DFT results

formula & functional & remark & result \\
\hline
zinc-blende BN(110) with a tetragonal Bi$_{2}$O$_{2}$Se(112) overlayer & r²SCAN+rVV10 & - & W$_{sep}$ 0.37 J/m²; shortest interfacial contact distance 2.99 Å; interfacial dipole energy 0.02 eV \\
tetragonal Ca$_{4}$Sb$_{2}$O(001) with a cubic Co$_{2}$MnSi(111) overlayer & r²SCAN+rVV10 & this method failed a lab check: work of separation & W$_{sep}$ 1.65 J/m² \\
tetragonal LaCuOS(001) with a cubic NaCl(100) overlayer, coincidence cell 2 & r²SCAN+rVV10 & - & W$_{sep}$ 0.729 J/m²; shortest interfacial contact distance 2.38 Å; interfacial dipole energy -0.977 eV \\
wolframite-type InNbO$_{4}$(110) with a rhombohedral RbTbSe$_{2}$(10$\bar{1}$4) overlayer & r²SCAN+rVV10 & - & W$_{sep}$ 0.68 J/m²; shortest interfacial contact distance 2.23 Å; interfacial dipole energy -0.15 eV \\